DFT results

LaNi2Au in Pmma by r2SCAN => stiffness coefficient c44 36.1 GPa, stiffness coefficient c55 4.3 GPa, stiffness coefficient c66 61.8 GPa
Sc2Cr2C3 in C2/m by r2SCAN => magnitude of the Cr quadrupole coupling constant 25.5 MHz, highest-frequency Cr NQR line 12.8 MHz
Fe2PdPt9 in P4/mmm by r2SCAN => Fermi-level DOS including spin-orbit effects 0.75 per eV per atom
CuFeO3 in C2/m by r2SCAN+U => V/N 12.4 A^3/atom
Ba2Ca4Sr3Mg3 in C2/m by PET-MAD-S 1.6 (machine-learned potential) => bulk modulus 15 GPa
Y2InSi2 in P4/mbm by r2SCAN => stiffness coefficient c11 118 GPa, stiffness coefficient c12 50.1 GPa, stiffness coefficient c13 55.8 GPa, stiffness coefficient c33 150 GPa, stiffness coefficient c44 71.1 GPa, stiffness coefficient c66 53.1 GPa
CaFe2O4-type SrIn2O4(001) covered by trigonal La2O3(0001) by r2SCAN+rVV10 => W_sep 1.27 J/m^2, closest atomic contact across the interface 2.16 Å, interface dipole potential 0.597 eV
Cu4SnGe in Cmcm by r2SCAN => reflectivity (450 nm) 62 %, reflectivity (550 nm) 69 %, reflectivity (633 nm) 75 %, reflectivity (650 nm) 76 %
barium magnesium carbonate in R-3, v_{O} by DD-RSH-CAM => E(+2/+1) - E_VBM 3.96 eV, E_CBM - E(+2/+1) 5.07 eV, E(+1/0) - E_VBM 4.52 eV, E_CBM - E(+1/0) 4.51 eV, E(0/−1) - E_VBM 7.57 eV, E_CBM - E(0/−1) 1.46 eV
ZrTi2Ni3Si3 in P3m1, +3% biaxial strain in the (0001) plane, other dimensions held by LC-ωPBE => calculated direct gap E_g,dir 5.618 eV
Rh8Ir in I4/mmm by r2SCAN (remark: metallic, and in good metals electrons carry most of the heat) => Pugh's ductility index (B/G) 1.70, P-wave velocity V_P 6.20 km/s, transverse acoustic velocity 3.56 km/s, average elastic wave velocity v_m 3.96 km/s, θ_Debye 491 K, lower limit of lattice thermal conductivity 1.3 W/m-K
tungstenite (tungsten disulfide) in P6_3/mmc, at 600 K by r2SCAN+rVV10 => median velocity of phonons carrying heat along the worst-conducting direction 1.0 km/s, median lifetime of phonons carrying heat along the worst-conducting direction 26 ps
TiSn2NbS8 in P3m1 by BEEF-vdW => V/N 23.3 A^3/atom
Cu3In2GaSe6 in C2, Cu_{In}, site 2a at 0 0.5 0, in the growth that favours it most by r2SCAN with HSE06 band edges (remark: further charges may be stable) => formation energy at the VBM for charge state -1 1.36 eV, formation energy at the VBM for charge state -2 1.80 eV
Ag4Sn2Te5 in R-3m by r2SCAN+rVV10 => per-atom electron population of the occupied Ag(4d) states 9.9, Ag 4d-band center vs. E_F (occupied states) -4.28 eV, per-atom electron population of the occupied Sn(5s) states 1.8, Sn 5s-band center vs. E_F (occupied states) -6.31 eV, per-atom electron population of the occupied Sn(5p) states 2.0, per-atom electron population of the occupied Te(5s) states 1.8
K2Ta2Se3S in P3m1 by PET-OMat-S (machine-learned potential) => arithmetic mean of the Voigt and Reuss shear moduli 38.65 GPa, polycrystalline Young's modulus (Hill) 96.47 GPa, stiffness matrix element C11 116.5 GPa, stiffness matrix element C12 49.64 GPa, stiffness matrix element C13 28.52 GPa, stiffness matrix element C33 128.4 GPa